DFT results

## monoclinic calcium dicarbide-III
r²SCAN + SOC results
SOC-induced valence-band spin splitting: 0.00 meV
valence-band spin-splitting strength α_v: 0.00 eV Å
conduction-band spin splitting Δ_c: 0.00 meV
CB spin-splitting coefficient α: 0.00 eV Å

## AgBi₂O₃F (P2₁/m, #11)
r²SCAN + SOC results
SOC-induced valence-band spin splitting: 0.00 meV
valence-band spin-splitting strength α_v: 0.00 eV Å
conduction-band spin splitting Δ_c: 0.00 meV
CB spin-splitting coefficient α: 0.00 eV Å

## ADP (monoammonium phosphate) (I-42d, #122)
r²SCAN + SOC results
SOC-induced valence-band spin splitting: 11 meV
conduction-band spin splitting Δ_c: 0.00 meV

## lithium strontium orthosilicate (P3₁21, #152)
r²SCAN + SOC results
SOC-induced valence-band spin splitting: 0.00 meV
conduction-band spin splitting Δ_c: 0.00 meV

## Cs₄KBr₅ (I4/mmm, #139)
r²SCAN + SOC results
SOC-induced valence-band spin splitting: 0.00 meV
valence-band spin-splitting strength α_v: 0.00 eV Å
conduction-band spin splitting Δ_c: 0.00 meV
CB spin-splitting coefficient α: 0.00 eV Å

## Ag2InAsTe4 (I-4)
r²SCAN + SOC results
SOC-induced valence-band spin splitting: 150 meV
conduction-band spin splitting Δ_c: 9 meV
CB spin-splitting coefficient α: 0.33 eV Å

## C₁₃H₂₁NO₃ (P2₁, #4)
r²SCAN + SOC results
SOC-induced valence-band spin splitting: 0.00 meV
conduction-band spin splitting Δ_c: 0.00 meV

## C16H12B2Mn2O6 (P21/c)
r²SCAN + SOC results
SOC-induced valence-band spin splitting: 0.00 meV
valence-band spin-splitting strength α_v: 0.00 eV Å
conduction-band spin splitting Δ_c: 0.00 meV
CB spin-splitting coefficient α: 0.00 eV Å

## Be₄H₇Cl (Pmn2₁, #31)
r²SCAN + SOC results
SOC-induced valence-band spin splitting: 0.00 meV
conduction-band spin splitting Δ_c: 0.00 meV

## C₁₂H₈F₂N₂ (P2₁/c, #14)
r²SCAN + SOC results
SOC-induced valence-band spin splitting: 0.00 meV
valence-band spin-splitting strength α_v: 0.00 eV Å
conduction-band spin splitting Δ_c: 0.00 meV
CB spin-splitting coefficient α: 0.00 eV Å

## SrGeOS₂ (P2₁2₁2₁, #19)
r²SCAN + SOC results
SOC-induced valence-band spin splitting: 0.00 meV
conduction-band spin splitting Δ_c: 0.00 meV

## Tl10Hg3Cl16 (I4/m)
r²SCAN + SOC results
SOC-induced valence-band spin splitting: 0.00 meV
valence-band spin-splitting strength α_v: 0.00 eV Å
conduction-band spin splitting Δ_c: 0.00 meV
CB spin-splitting coefficient α: 0.00 eV Å